| formula | space group | functional | C_abs/V of a small sphere in water (400–700 nm) [μm²/μm³] | C_abs/V of a small sphere in water (700–1350 nm) [μm²/μm³] |
|---|---|---|---|---|
| PtCuAl | C2/m | r2SCAN | 22 | 4.1 |
| MgHfAgAu | F-43m | r2SCAN | 24 | 6.0 |